{"compound": "AlGaRh2", "space_group": "Fm-3m", "method": "r2SCAN meta-GGA", "plasma frequency [eV]": 5.05, "rms Fermi velocity [×10⁵ m/s]": 7.25, "resistivity times mean free path [×10⁻¹⁶ Ω m²]": 16.3}
{"compound": "Ga2TeY2", "space_group": "R-3m", "method": "r2SCAN meta-GGA", "elastic constant (C11) [GPa]": 152, "elastic constant (C12) [GPa]": 33.8, "elastic constant (C13) [GPa]": 39.7, "elastic constant (C33) [GPa]": 111, "elastic constant (C44) [GPa]": 56.1, "elastic constant (C14) [GPa]": -19.0}
{"compound": "Ca5GaMg2Zn2", "space_group": "P4/mbm", "method": "r2SCAN meta-GGA", "interband ε2 (0.5 eV)": 77, "interband ε2 (0.75 eV)": 41, "interband ε2 (1 eV)": 29, "interband ε2 (1.25 eV)": 20, "interband ε2 (1.5 eV)": 13, "interband ε2 (2 eV)": 8.8}
{"compound": "Cl6Ga2LiSc", "space_group": "P2_1/c", "method": "r2SCAN meta-GGA", "energy above hull [meV/atom]": 87, "cohesive energy [eV/atom]": 3.59, "density [g/cm³]": 2.82}
{"compound": "Ge2PSc6Se3", "space_group": "C2/m", "method": "r2SCAN meta-GGA", "reflectance (450 nm) [%]": 35, "reflectance (550 nm) [%]": 39, "reflectance (633 nm) [%]": 43, "reflectance (650 nm) [%]": 43}
{"compound": "Cu2MgSiSe3S", "space_group": "Cm", "method": "r2SCAN + spin-orbit coupling", "undoped Seebeck coefficient (best conducting, 900 K) [μV/K]": -535, "undoped Seebeck coefficient (second, 900 K) [μV/K]": -556, "undoped Seebeck coefficient (third, 900 K) [μV/K]": -630}
{"compound": "BRh2SrZn2", "space_group": "P4/mmm", "method": "r2SCAN meta-GGA", "bulk modulus [GPa]": 110}
{"compound": "Cu3PSe4", "space_group": "Pmn2_1", "system": "-3% biaxial strain in the (001) plane", "method": "PET-OMat-S (machine-learned potential)", "energy relative to the unstrained cell [meV/atom]": 15.17, "mean in-plane stress, positive in tension [GPa]": -3.920}
{"compound": "FLiO4SiSr2", "space_group": "P2_1/m", "method": "r2SCAN meta-GGA", "energy above hull [meV/atom]": 5, "cohesive energy [eV/atom]": 5.72, "density [g/cm³]": 4.30}
{"compound": "CS3Zr3", "space_group": "P2_1/m", "method": "r2SCAN meta-GGA", "unscreened plasma energy of free electrons [eV]": 2.34, "least unscreened plasma energy over polarisations [eV]": 1.09, "lowest plasmon [eV]": 19.99, "sunlight absorbed by an opaque piece [%]": 58, "daylight through a 10 nm film [%]": 45, "width of hyperbolic range [eV]": 0.73}
{"compound": "In2Pd9Y", "space_group": "P4/mmm", "system": "neutral O at an interstitial site, 24-atom cell", "method": "HSE06 hybrid DFT", "density of states within about 0.4 eV of the Fermi level [states/eV per atom]": 0.374}
{"compound": "Rb2Se2Zn", "space_group": "Ibam", "method": "r2SCAN+rVV10", "energy above hull [meV/atom]": 0.0, "cohesive energy [eV/atom]": 2.97, "density [g/cm³]": 4.16}
{"compound": "InLiO4Pt", "space_group": "Imma", "method": "r2SCAN meta-GGA", "energy above hull [meV/atom]": 47, "cohesive energy [eV/atom]": 4.44, "density [g/cm³]": 7.29, "formation energy with spin-orbit coupling [eV/atom]": -1.445}
{"compound": "Ga2I6Sn", "space_group": "R3", "method": "PBE0", "calculated band gap [eV]": 3.33}
{"compound": "Ag5AlF8", "space_group": "C2/m", "method": "GGA-PBEsol", "remark": "doubtful", "hole mass (harmonic mean over directions) [m_e]": 2.727}
{"compound": "AgCrZrS4", "space_group": "P2/m", "system": "at 300 K", "method": "r2SCAN meta-GGA", "cubic forces at classical thermal displacements percent of harmonic": 19, "four phonon percent of heat carrying phonons scattering": 26, "tunnelling percent of conductivity": 15}
{"compound": "Mo2PtSe4Te2", "space_group": "P3m1", "method": "TM", "remark": "doubtful: it includes the strain energy of another functional's geometry", "formation energy [eV/atom]": -0.30}
{"compound": "Ce2RbS8Sb", "space_group": "Cm", "method": "r2SCAN+rVV10", "mean Bader charge (Rb) [e]": 0.82, "mean Bader charge (Ce) [e]": 1.93, "mean Bader charge (Sb) [e]": 1.26, "mean Bader charge (S) [e]": -0.74}
{"compound": "BiCa3Sb", "space_group": "Pmmn", "system": "electron transport", "method": "r2SCAN + spin-orbit coupling", "remark": "The undoped crystal's own electrons and holes change the coefficient by 10 μV/K or more up to 10¹⁸ per cm³ at 600 K and up to 10¹⁹ at 900 K, and the second set's often at heavier doping and lower temperature too. Those values hang on the gap, and on giving electrons and holes the same relaxation time. r2SCAN usually makes a gap too narrow", "Seebeck coefficient at 600 K (doping 1e+18 per cm³) [μV/K]": -642, "Seebeck coefficient at 600 K (doping 1e+19 per cm³) [μV/K]": -473, "Seebeck coefficient at 600 K (doping 1e+20 per cm³) [μV/K]": -276, "Seebeck coefficient at 600 K (doping 1e+21 per cm³) [μV/K]": -94}
{"compound": "CuNiO6Pu", "space_group": "P4_2nm", "method": "r2SCAN+U", "magnetisation [T]": 0.12, "spin polarisation at Fermi level [%]": 100}
{"compound": "KNdTe4", "space_group": "P4/nbm", "system": "at 300 K", "method": "r2SCAN+rVV10", "median speed (heat carriers along the worst direction) [km/s]": 0.97, "median lifetime (heat carriers along the worst direction) [ps]": 16}
{"compound": "TlHBr", "space_group": "Immm", "method": "r2SCAN+rVV10", "electrons per atom (filled shells, Tl 6s)": 1.9, "band centre from the valence band top (filled shells, Tl 6s) [eV]": -3.64, "electrons per atom (filled shells, Tl 6p)": 0.8, "electrons per atom (filled shells, H 1s)": 1.0, "band centre from the valence band top (filled shells, H 1s) [eV]": -5.79, "electrons per atom (filled shells, Br 4p)": 5.4}
{"compound": "CuGe2La2Ni(11-20) slab", "space_group": "P-6m2", "system": "6.2 Å film", "method": "r2SCAN+rVV10", "work function [eV]": 3.58}
{"compound": "Ba5N6Si2", "space_group": "P2_12_12_1", "system": "K substituting for Ba, site 4a at 0.17 0.74 0.23", "method": "r2SCAN with HSE06 band edges", "remark": "further charges may be stable", "zero phonon line (electron capture at charge 0) [eV]": 1.91, "relaxation energy (electron capture at charge 0) [eV]": 0.50, "mean phonon energy (electron capture at charge 0) [meV]": 57, "lower bound on the Huang Rhys factor (electron capture at charge 0)": 8.7, "classical barrier to nonradiative capture (electron capture at charge 0) [eV]": 1.01, "emission peak if radiative (electron capture at charge 0) [eV]": 1.42}